compound	symmetry	case	expt.	method	remark	result
magnesium titanium nitride (MgTi3N)	No. 63	-	-	r²SCAN	-	L* 78; CIELAB a* -1; b* (CIELAB color) 5; chroma in the CIE L*a*b* colour space 5
HfAu2	I4/mmm	-	a = 3.52 Å (MoSi2 type)	revPBE+D3	-	lattice constant a 3.513 Å; unit-cell parameter c 8.704 Å
Y-Mg compound Y2Mg3	No. 123	-	-	r²SCAN	-	hyperbolic bandwidth 0.00 eV; mean ε2 over 800–2500 nm (interband only, no Drude term) 40
MgF2(100)/MgTa2O6(100)	-	-	-	r²SCAN+rVV10	-	ideal work of separation (W_sep) 2.23 J/m2; shortest interatomic distance across the interface 1.99 Å; interfacial dipole energy 0.154 eV
Sr2PrSbO6	No. 14	-	-	r²SCAN	-	nearest-neighbour bond length d(Sb–O) 1.99 Å; nearest-neighbour bond length d(Pr–O) 2.35 Å; nearest-neighbour bond length d(Sr–O) 2.52 Å
europium mercury bromide (EuHgBr2)	No. 166	-	-	r²SCAN+rVV10	-	size of the spin moment per europium atom with spin-orbit interaction included 6.86 Bohr magnetons; total spin mag. moment incl. SO coupling 6.98 μB per formula unit
MgRh5	R32	-1.2% biaxial strain in the (0001) plane	-	HSE	-	V/N 13.6 Å^3/atom
6H-SiC(000-1)–RhSn interface	-	-	-	r²SCAN	-	interface energy per unit area 1.29 J/m2
Cu3Au-type Pt3Cd	-	-	-	GGA-PBEsol	doubtful: differences from other cells or methods may come from unequal k-meshes, smearings or other settings; without LO-TO splitting	highest optical phonon frequency at Γ 195 cm-1
Yb2(SeO4)3	No. 14	-	-	r²SCAN shifted to the HSE06 gap	-	n_∞ 1.57; high-frequency dielectric constant 2.48; n(589 nm) 1.59; birefringence Δn at long wavelengths 0.001; optical anisotropy Δn (589 nm) 0.001; Abbe no. 70
KHfS2F	No. 11	vanadium substituting for hafnium, in the growth regime where the defect forms most readily	-	r²SCAN with HSE06 band edges	-	defect formation energy ΔH_D,q (q = -1, E_F = E_V) 2.50 eV; defect formation energy ΔH_D,q (q = -2, E_F = E_V) 5.21 eV
sodium thallium protactinium selenide (NaTl2PaSe4)	No. 10	-	-	r²SCAN+rVV10 shifted to the HSE06 gap	-	theoretical absorption onset energy minus bandgap 0.93 eV; direct absorption edge (α = 10 μm⁻¹) 2.88 eV; direct optical absorption coefficient α at λ = 589 nm 0.14 per μm; ideal PCE at 0.5 μm absorber thickness (direct transitions only) 9.7 %